{"compound": "Sr₂MnF₆", "space_group": "Cmce", "method": "DFT (PBEsol)", "remark": "another spin order may be lower", "total magnetic moment [μB/formula unit]": 5.00}
{"compound": "Ca₁₂Fe₃InAl₄Zr₈Si₄O₄₈", "space_group": "C2", "method": "r²SCAN+U", "remark": "the magnetic order is undecided", "total spin moment [μB/formula unit]": 5.00}
{"compound": "Ti3Si", "space_group": "Cmcm", "method": "DFT (r2SCAN)", "magnetic moment per formula unit [μB]": 0.00}
{"compound": "Ti₃ZnN", "space_group": "Cmcm", "method": "DFT (r2SCAN)", "total spin moment [μB per formula unit]": 0.00}
{"compound": "Sr2CrAmO6", "space_group": "P21/c", "method": "r²SCAN+U", "net magnetic moment [μB per formula unit]": 7.0}
{"compound": "K₄OBr₂", "space_group": "C2/m", "method": "DFT (r2SCAN)", "magnetic moment [μB/formula unit]": 0.00}
{"compound": "MnCrSe₂", "space_group": "C2/m", "method": "DFT (r2SCAN)", "magnetic moment per formula unit [μB]": 0.00}
{"compound": "Ta₉In₃N₄", "space_group": "P3̄1m", "method": "DFT (r2SCAN)", "magnetic moment [μB/formula unit]": 0.00}
{"compound": "MoTe3S8", "space_group": "R-3m", "method": "rVV10", "total spin moment [μB per formula unit]": 0.40}
{"compound": "La₂HfSe₅", "space_group": "Pnma", "method": "r²SCANh", "total spin moment [μB per formula unit]": 0.00}
{"compound": "Rb₄MgMoN₄", "space_group": "I222", "method": "DFT (r2SCAN)", "total magnetic moment per formula unit [Bohr magnetons]": 0.00}
{"compound": "TiNbCo₆", "space_group": "P4/mmm", "method": "DFT (r2SCAN)", "remark": "doubtful; another spin order may be lower", "magnetic moment [μB per formula unit]": 6.8}
{"compound": "RhCu", "space_group": "P6̄m2", "method": "DFT (r2SCAN)", "remark": "another spin order may be lower", "total spin moment [μB per formula unit]": 0.65}
{"compound": "Heusler Co₂MnGe", "method": "DFT (r2SCAN)", "magnetic moment [μB per formula unit]": 5.02}
{"compound": "FeSi", "space_group": "Pm-3m", "method": "DFT (PBEsol)", "magnetic moment [μB per formula unit]": 0.00}
{"compound": "Bi2FeF8", "space_group": "C2/m", "method": "r²SCAN+U+rVV10", "magnetic moment [μB per formula unit]": 0.00}
{"compound": "MgCr₅O₈", "space_group": "F4̄3m", "method": "DFT (r2SCAN)", "remark": "another spin order may be lower", "net moment [μB/formula unit]": 16.00}
{"compound": "CaSiSe₃", "space_group": "P1̄", "method": "DFT (r2SCAN)", "magnetic moment [μB per formula unit]": 0.00}
{"compound": "ZrAuTl", "space_group": "F4̄3m", "method": "DFT (r2SCAN)", "total spin moment per formula unit [μB]": 0.00}
{"compound": "Ba2FeNbO6", "space_group": "P4/mmm", "method": "HSE03", "remark": "not the ground state", "magnetic moment per formula unit [μB]": 5.00}
{"compound": "AcTaO₄", "space_group": "I4₁/a", "method": "DFT (PBE)", "total spin moment [μB per formula unit]": 0.00}
{"compound": "TaCoW2", "space_group": "F-43m", "method": "DFT (LDA)", "remark": "not the ground state", "magnetic moment per formula unit [μB]": 1.20}
{"compound": "Ce₂BiSbTe₂", "space_group": "P4̄m2", "method": "r²SCAN+rVV10", "net moment [μB/formula unit]": 0.00}
{"compound": "As₂Te₂S", "space_group": "P2₁/c", "method": "r²SCANh", "magnetic moment [μB/formula unit]": 0.00}